First-principles data

| compound | theory | min. optical phonon freq. [cm⁻¹] |
|---|---|---|
| double perovskite Sr2CoTeO6 | r²SCAN+U | 71 |